HfNI on Mo0.5W0.5Se2 by r2SCAN+rVV10 => areal binding energy 16.42 meV/Å², interlayer distance 3.689 angstrom, interface dipole (ID) -0.086 eV
vertical WTeSe/PdS2 heterostructure of monolayers by r2SCAN+rVV10 => areal binding energy 16.71 meV/Å², interlayer distance 3.308 angstrom, interface dipole (ID) -0.004 eV
vertical ZrSSe/PtSSe heterostructure of monolayers by r2SCAN+rVV10 => areal binding energy 14.5 meV/Å², interlayer distance 3.43 angstrom, interface dipole (ID) 0.0924 eV
vertical Mo0.75W0.25Se2/BiITe heterostructure of monolayers by r2SCAN+rVV10 => areal binding energy 14.06 meV/Å², interlayer distance 3.617 angstrom, interface dipole (ID) 0.01 eV